{"formula": "tetragonal O2Zr", "case": "W_Zr", "xc": "DD-RSH-CAM", "charge-state transition level (2+/+) referenced to the VBM [eV]": 3.66, "charge-state transition level (2+/+) under the CBM [eV]": 3.00, "charge-state transition level (+/0) referenced to the VBM [eV]": 4.11, "charge-state transition level (+/0) under the CBM [eV]": 2.55, "charge-state transition level (0/3-) referenced to the VBM [eV]": 5.73, "charge-state transition level (0/3-) under the CBM [eV]": 0.92}
{"formula": "rhombohedral In6O12W", "sg": "R-3, no. 148", "case": "N_O, site 18f at 0.02 0.18 0.88", "xc": "DFT-HSE06", "charge-state transition level (3+/2+) referenced to the VBM [eV]": 1.46, "charge-state transition level (3+/2+) under the CBM [eV]": 2.30}
{"formula": "rhombohedral Bi2CaHfO6", "sg": "R3, no. 146", "case": "N_O, site 9b at 0.01 0.42 0.78", "xc": "r2SCAN with HSE06 band edges", "charge-state transition level (3+/2+) referenced to the VBM [eV]": 0.73, "charge-state transition level (3+/2+) under the CBM [eV]": 3.55}
{"formula": "orthorhombic CuS2Y", "sg": "Pnma, no. 62", "case": "Y_Cu", "xc": "r2SCAN with HSE06 band edges", "charge-state transition level (0/-) referenced to the VBM [eV]": 2.54, "charge-state transition level (0/-) under the CBM [eV]": 0.13}
{"formula": "β-GaN", "case": "N_Ga", "xc": "r2SCAN with HSE06 band edges", "charge-state transition level (+/0) referenced to the VBM [eV]": 1.49, "charge-state transition level (+/0) under the CBM [eV]": 1.51, "charge-state transition level (0/-) referenced to the VBM [eV]": 2.43, "charge-state transition level (0/-) under the CBM [eV]": 0.57}
{"formula": "olivine-type Ca2S4Si", "case": "P_Si", "xc": "DFT-HSE06", "remark": "further charges may be stable", "charge-state transition level (+/-) referenced to the VBM [eV]": 2.68, "charge-state transition level (+/-) under the CBM [eV]": 1.57, "charge-state transition level (-/3-) referenced to the VBM [eV]": 4.22, "charge-state transition level (-/3-) under the CBM [eV]": 0.03}
{"formula": "orthorhombic As3Ga5Se3", "sg": "Pmm2, no. 25", "case": "As_i", "xc": "DFT-HSE06", "remark": "further charges may be stable", "charge-state transition level (+/0) referenced to the VBM [eV]": 0.95, "charge-state transition level (+/0) under the CBM [eV]": 0.52}
{"formula": "orthorhombic S3Sc2", "sg": "Fddd, no. 70", "case": "H_i", "xc": "r2SCAN with HSE06 band edges", "remark": "further charges may be stable", "charge-state transition level (+/-) referenced to the VBM [eV]": 1.93, "charge-state transition level (+/-) under the CBM [eV]": 0.07}
{"formula": "hexagonal Bi2O9Si3", "sg": "P6_3/m, no. 176", "case": "Si_i", "xc": "r2SCAN with HSE06 band edges", "charge-state transition level (2-/3-) referenced to the VBM [eV]": 4.83, "charge-state transition level (2-/3-) under the CBM [eV]": 0.25}
{"formula": "trigonal Ca3S2Se", "sg": "P-3m1, no. 164", "case": "v_Se", "xc": "DFT-HSE06", "remark": "further charges may be stable", "charge-state transition level (2+/+) referenced to the VBM [eV]": 1.57, "charge-state transition level (2+/+) under the CBM [eV]": 1.54, "charge-state transition level (+/0) referenced to the VBM [eV]": 2.55, "charge-state transition level (+/0) under the CBM [eV]": 0.56}
{"formula": "hexagonal Hf2N2Se", "sg": "P6_3/mmc, no. 194", "case": "H_i", "xc": "DFT-HSE06", "charge-state transition level (+/-) referenced to the VBM [eV]": 1.04, "charge-state transition level (+/-) under the CBM [eV]": 0.43}
{"formula": "monoclinic GaInO4Zn", "sg": "P2/m, no. 10", "case": "nearest-neighbor N_O–v_In pair, an ordered alloy", "xc": "PBE0", "remark": "N_O–v_In(+2) may not be converged", "charge-state transition level (2+/+) referenced to the VBM [eV]": 2.59}
{"formula": "high-temperature BaO3Si", "case": "N_O, site 4a at 0.18 0.28 0.54", "xc": "DFT-HSE06", "charge-state transition level (+/0) referenced to the VBM [eV]": 0.98, "charge-state transition level (+/0) under the CBM [eV]": 5.41, "charge-state transition level (0/-) referenced to the VBM [eV]": 2.25, "charge-state transition level (0/-) under the CBM [eV]": 4.14}
{"formula": "triclinic BrMoNdO4", "sg": "P-1, no. 2", "case": "Mg_Nd, site 2i at 0.14 0.13 0.73", "xc": "DFT-HSE06", "remark": "further charges may be stable; 4f levels left out", "charge-state transition level (+/0) referenced to the VBM [eV]": 0.74, "charge-state transition level (+/0) under the CBM [eV]": 2.32, "charge-state transition level (0/-) referenced to the VBM [eV]": 0.89, "charge-state transition level (0/-) under the CBM [eV]": 2.17}
{"formula": "cubic ordered Mg0.25Cd0.75S", "sg": "P-43m, no. 215", "case": "S_Cd", "xc": "r2SCAN+rVV10 with HSE06 band edges", "charge-state transition level (2+/+) referenced to the VBM [eV]": 0.24, "charge-state transition level (2+/+) under the CBM [eV]": 2.45, "charge-state transition level (+/0) referenced to the VBM [eV]": 0.93, "charge-state transition level (+/0) under the CBM [eV]": 1.77, "charge-state transition level (0/-) referenced to the VBM [eV]": 1.81, "charge-state transition level (0/-) under the CBM [eV]": 0.88}
{"formula": "tetragonal Ba2FO3Sc", "sg": "I4mm, no. 107", "case": "v_O, site 4b at 0 0.5 0.14", "xc": "r2SCAN with HSE06 band edges", "remark": "further charges may be stable", "charge-state transition level (2+/+) referenced to the VBM [eV]": 2.83, "charge-state transition level (2+/+) under the CBM [eV]": 2.21, "charge-state transition level (+/0) referenced to the VBM [eV]": 3.90, "charge-state transition level (+/0) under the CBM [eV]": 1.14}
{"formula": "cubic Ca2FN", "sg": "Fd-3m, no. 227", "case": "Gd_Ca", "xc": "DFT-HSE06", "remark": "4f levels left out", "charge-state transition level (+/0) referenced to the VBM [eV]": 1.93, "charge-state transition level (+/0) under the CBM [eV]": 1.07, "charge-state transition level (0/-) referenced to the VBM [eV]": 2.36, "charge-state transition level (0/-) under the CBM [eV]": 0.64}
{"formula": "LaCuSe2", "sg": "P21/c", "case": "Cu vacancy", "xc": "DFT-HSE06", "charge-state transition level (0/-) referenced to the VBM [eV]": 0.02, "charge-state transition level (0/-) under the CBM [eV]": 1.71}
{"formula": "orthorhombic BrO4Y3", "sg": "Cmcm, no. 63", "case": "v_Br", "xc": "DFT-HSE06", "charge-state transition level (+/0) referenced to the VBM [eV]": 4.25, "charge-state transition level (+/0) under the CBM [eV]": 1.52, "charge-state transition level (0/-) referenced to the VBM [eV]": 4.95, "charge-state transition level (0/-) under the CBM [eV]": 0.82}
{"formula": "MgCdSi2As4", "sg": "I-4", "case": "As vacancy", "xc": "DFT-HSE06", "charge-state transition level (0/-) referenced to the VBM [eV]": 0.81, "charge-state transition level (0/-) under the CBM [eV]": 1.08}
{"formula": "monoclinic AcAgCaTe3", "sg": "P2_1/m, no. 11", "case": "v_Te, site 2e at 0.75 0.25 0.99", "xc": "DD-RSH-CAM", "remark": "further charges may be stable", "charge-state transition level (2+/+) referenced to the VBM [eV]": 0.75, "charge-state transition level (2+/+) under the CBM [eV]": 0.94, "charge-state transition level (+/0) referenced to the VBM [eV]": 0.89, "charge-state transition level (+/0) under the CBM [eV]": 0.80}
{"formula": "tetragonal O3SrTi", "sg": "P4mm, no. 99", "case": "Sr_i", "xc": "r2SCAN with HSE06 band edges", "remark": "further charges may be stable; By its imaginary polar vibration the perfect crystal would distort at 0 K, and these numbers are for the undistorted form", "charge-state transition level (2+/+) referenced to the VBM [eV]": 3.35, "charge-state transition level (2+/+) under the CBM [eV]": 0.00, "charge-state transition level (+/0) referenced to the VBM [eV]": 3.36, "charge-state transition level (+/0) under the CBM [eV]": 0.00}
{"formula": "monoclinic Li2HPO3·H2O", "sg": "P2_1/c, no. 14", "case": "Ca_Li, site 4e at 0.19 0.68 0.61", "xc": "DFT-HSE06", "charge-state transition level (+/-) referenced to the VBM [eV]": 5.70, "charge-state transition level (+/-) under the CBM [eV]": 2.22}
{"formula": "rutile F2Mg", "case": "S_F", "xc": "r2SCAN with HSE06 band edges", "remark": "further charges may be stable", "charge-state transition level (+/0) referenced to the VBM [eV]": 2.83, "charge-state transition level (+/0) under the CBM [eV]": 6.64, "charge-state transition level (0/-) referenced to the VBM [eV]": 5.70, "charge-state transition level (0/-) under the CBM [eV]": 3.77}
{"formula": "monoclinic Cu2HfSeTe2", "sg": "C2/m, no. 12", "case": "Nb_Hf", "xc": "r2SCAN with HSE06 band edges", "charge-state transition level (+/0) referenced to the VBM [eV]": 0.24, "charge-state transition level (+/0) under the CBM [eV]": 0.65, "charge-state transition level (0/-) referenced to the VBM [eV]": 0.84, "charge-state transition level (0/-) under the CBM [eV]": 0.05}
{"formula": "In2Te5(I)", "case": "v_Te, site 4a at 0.49 0.27 0.74", "xc": "DD-RSH-CAM", "remark": "further charges may be stable", "charge-state transition level (2+/0) referenced to the VBM [eV]": 0.10, "charge-state transition level (2+/0) under the CBM [eV]": 1.43, "charge-state transition level (0/2-) referenced to the VBM [eV]": 1.13, "charge-state transition level (0/2-) under the CBM [eV]": 0.41}
{"formula": "orthorhombic SnTe", "sg": "Pnma, no. 62", "case": "Li_Sn", "xc": "DFT-HSE06", "charge-state transition level (0/-) referenced to the VBM [eV]": 0.00, "charge-state transition level (0/-) under the CBM [eV]": 0.47}
{"formula": "orthorhombic LiNb3O8", "sg": "Cmcm, no. 63", "case": "W_Nb, site 8f at 0 0.13 0.56", "xc": "DFT-HSE06", "remark": "further charges may be stable", "charge-state transition level (+/0) referenced to the VBM [eV]": 3.60, "charge-state transition level (+/0) under the CBM [eV]": 0.55}
{"formula": "monoclinic Ba2P2Se6", "sg": "P2_1/c, no. 14", "case": "Br_Se, site 4e at 0.33 0.52 0.26", "xc": "DFT-HSE06", "remark": "further charges may be stable", "charge-state transition level (+/-) referenced to the VBM [eV]": 1.53, "charge-state transition level (+/-) under the CBM [eV]": 1.60}
{"formula": "4H-CSi", "case": "nearest-neighbor O_C–O_i pair", "xc": "DFT-HSE06", "charge-state transition level (2+/0) referenced to the VBM [eV]": 0.42, "charge-state transition level (2+/0) under the CBM [eV]": 2.72}
{"formula": "orthorhombic AsPSiZn", "sg": "I2_12_12_1, no. 24", "case": "Li_Zn", "xc": "r2SCAN with HSE06 band edges", "charge-state transition level (0/-) referenced to the VBM [eV]": 0.04, "charge-state transition level (0/-) under the CBM [eV]": 1.78}
{"formula": "tetragonal Al2GeSe", "sg": "I-42d, no. 122", "case": "v_Se", "xc": "DFT-HSE06", "remark": "further charges may be stable", "charge-state transition level (2+/0) referenced to the VBM [eV]": 0.65, "charge-state transition level (2+/0) under the CBM [eV]": 1.16, "charge-state transition level (0/2-) referenced to the VBM [eV]": 1.32, "charge-state transition level (0/2-) under the CBM [eV]": 0.49}